{"compound": "monoclinic LiZnBO3", "space_group": "Cc", "method": "AFQMC on cohesion (with the RPA's size correction)", "auxiliary-field QMC cohesive energy E_coh [eV per atom]": 5.178, "ratio of the correlation contribution to the total cohesive energy [%]": 30}